Calculated properties

| Formula | Space group | Theory | Remark | Result |
|---|---|---|---|---|
| chlorosodalite (Al₃Na₄Si₃O₁₂Cl) | - | r²SCAN | - | cell volume V 697.4 Å³; number of formula units Z 2 |
| ZrCs₂Se₃ | Cmcm | MACE-MPA-0+D3(BJ) (machine-learned potential) | - | cell volume V (Z = 4) 890.2 Å³ |
| Rb₂TeBr₆ | Fm-3m | r²SCAN | - | cell volume V 1283 Å³; number of formula units Z 4; volume per atom 35.64 Å³ |
| MoNbTa | P3m1 | optB88-vdW | - | cell volume V 51.92 Å³; number of formula units Z 1; volume per atom 17.31 Å³ |
| V₃Na₈KO₃S₉ | Cc | HSE06 | - | cell volume V (Z = 4) 2120 Å³; volume per atom 22.08 Å³ |
| IrEuGe₃ | I4mm | PET-OMat-S (machine-learned potential) | - | cell volume V (10 atoms) 202.6 Å³; volume per atom 20.26 Å³ |
| AsS3 | P1 | r2SCAN+rVV10 | - | cell volume V 208.1 Å³; number of formula units Z 2; volume per atom 26.01 Å³ |
| Sc₂SSe₂ | R3m | LDA | - | cell volume V (hexagonal axes, Z = 3) 326.6 Å³ |
| IrBiS | P213 | SCAN | - | cell volume V 231.4 Å³; number of formula units Z 4 |
| HfMnLiSe₄ | Imma | r²SCAN | - | cell volume V 650.4 Å³; number of atoms in the cell 28 |
| AlRu₂Si | Fm-3m | TM | - | cell volume V (Z = 4) 202.0 Å³ |
| CuK₄Ge₂O₇ | P-1 | r²SCAN | - | cell volume V 248.9 Å³; number of atoms in the cell 14 |
| Cu2ZrTeSe2 | C2/m | r²SCAN | - | cell volume V (24 atoms) 564.2 Å³ |
| ZrPbS₃ | R3m | rev-vdW-DF2 | - | cell volume V (hexagonal axes) 369.3 Å³; number of atoms in the cell 15 |
| Au₂BrI | P4₂cm | rVV10 | - | cell volume V 243.7 Å³; number of formula units Z 2 |
| TaO | Pm-3m | MACE-MPA-0 (machine-learned potential) | - | cell volume V (Z = 3) 76.74 Å³ |
| PtRu₂La₆Cl₃ | C2/m | r2SCAN+rVV10 | - | cell volume V 666.7 Å³; number of atoms in the cell 24; volume per atom 27.78 Å³ |
| cubic antiperovskite Ca₃SbN | - | r2SCANh | - | cell volume V 113.8 Å³; number of formula units Z 1; volume per atom 22.77 Å³ |
| Sc₂PTe | R-3m | r2SCAN+rVV10 | - | cell volume V (hexagonal axes) 260.2 Å³; number of atoms in the cell 12; volume per atom 21.68 Å³ |
| Ge₉Si | I-4 | OFR2 | - | cell volume V 445.1 Å³; number of formula units Z 2 |
| O3-NaVS2 | R-3m | revPBE | not the ground state | cell volume V (hexagonal axes, Z = 3) 227.4 Å³ |
| MgZn2HgSe4 | C2 | PET-OMAD-S (machine-learned potential) | - | cell volume V 395.8 Å³; number of formula units Z 2 |
| ZnSr₂AsN | P2₁/m | r2SCAN+rVV10 | - | cell volume V 223.0 Å³; number of atoms in the cell 10 |
| Sc3SeS | P2/m | r2SCAN+SOC | - | cell volume V (10 atoms) 207.6 Å³ |